- Pu₃Cs₄O₁₂ [I4/mmm, No. 139]: r2SCAN meta-GGA largest atomic moment 1.91 μB, magnetisation 0.00 T, lead of parallel spins over the best other order -14 meV per magnetic atom
- Ce₃Si₂B₁₂ [Cmmm, No. 65]: r2SCAN meta-GGA largest atomic moment 0.98 μB, magnetisation 0.00 T, size of the spin polarisation at Fermi level 0.0 %